First-principles data

Compound & Symmetry & Theory & Spectral extent of optical hyperbolicity [eV] & Mean imaginary dielectric constant ε₂ due to interband transitions at wavelengths of 800 to 2500 nm \\
\hline
Ca-Rh-Ga compound Ca$_2$Rh$_3$Ga & R-3m & r2SCAN meta-GGA & 0.00 & 42 \\
Sc-Hf-Rh compound ScHfRh$_2$ & P4/mmm & r2SCAN meta-GGA & 0.00 & 17 \\
Pd2BiSb & P-6m2 & r2SCAN meta-GGA & 0.00 & 42 \\
La-Mg-Ir compound LaMg$_5$Ir$_2$ & Immm & r2SCAN meta-GGA & 0.00 & 43 \\
Ti$_6$ZnAs$_2$ (titanium zinc arsenide) & P-62m & r2SCAN meta-GGA & 0.00 & 32 \\
Au$_4$Sn$_2$BiSb (gold tin bismuth antimonide) & I4/mmm & r2SCAN meta-GGA & 0.00 & 36 \\
Mg-Zn-In compound Mg$_2$ZnIn & Pmmm & r2SCAN meta-GGA & 0.00 & 23 \\
BaNi2In9 & P6/mmm & r2SCAN meta-GGA & 0.00 & 60 \\
YAg5Ga7 & Imm2 & r2SCAN meta-GGA & 0.00 & 64 \\
Ni$_2$ZnAs (nickel zinc arsenide) & P2$_1$/c & r2SCAN meta-GGA & 0.00 & 37 \\
Mg-Pd-In compound Mg$_8$PdIn$_2$ & I4/mmm & r2SCAN meta-GGA & 0.00 & 59 \\
Pt-Sn compound Pt$_4$Sn$_5$ & P6$_3$/mmc & r2SCAN meta-GGA & 0.00 & 32 \\